Computed values

Compound  Symmetry  Case  Method  Plasma frequency ωp of the free electrons [eV]
BaSrTl6  P4/mmm  wavelength: 633, thickness: 10  PBE, from the optical spectrum  5.95
Mg4Cd2In2Te  P-3m1  -  r²SCAN, from the optical spectrum  5.70
KCuP  P63/mmc  -  r²SCAN+rVV10, from the optical spectrum  4.62
SrZnIn  P63/mmc  -  r²SCAN, from the optical spectrum  4.82